Calculated properties

With r²SCAN, we obtain for RbNpGeO5 (C2/c) a splitting between the top valence band and the next same-spin band of 0.00 eV.
With r²SCAN, we obtain for Rb2Li4Gd4S9 (C2/m, No. 12) a splitting between the top valence band and the next same-spin band of 0.01 eV.
Calculations on antifluorite (NH4)2ReBr6 with r²SCAN+rVV10 yield a splitting between the top valence band and the next same-spin band of 0.18 eV.
Calculations on C26H24CuN6O6 (P-1, No. 2) with r²SCAN+rVV10 yield a splitting between the top valence band and the next same-spin band of 0.75 eV and an energy offset to the valence-band maximum of the other spin channel of 0.32 eV.
Calculations on PbBi2Fe2TiO9 (Cmm2, No. 35) with r²SCAN+U yield a splitting between the top valence band and the next same-spin band of 0.29 eV.
With r²SCAN+rVV10, we obtain for Na2AgCdBr6 (P1) a splitting between the top valence band and the next same-spin band of 0.07 eV.
With r²SCAN+U, we obtain for FrRa2Co2F9 (R3m) a splitting between the top valence band and the next same-spin band of 0.00 eV and an energy offset to the valence-band maximum of the other spin channel of 0.02 eV.
Calculations on Cs3NaPu2O9 (P-3m1) with r²SCAN yield a splitting between the top valence band and the next same-spin band of 0.00 eV.
Calculations on Fe2SeS (P4mm, No. 99) with r²SCAN+rVV10 yield a splitting between the top valence band and the next same-spin band of 0.64 eV.
Calculations on cubic Ce2O3 with r²SCAN+U yield a splitting between the top valence band and the next same-spin band of 0.00 eV.
With r²SCAN+U, we obtain for elpasolite Cs2NaUCl6 a splitting between the top valence band and the next same-spin band of 0.00 eV.
Calculations on clinopyroxene CoGeO3 with r²SCAN+U yield a splitting between the top valence band and the next same-spin band of 0.12 eV.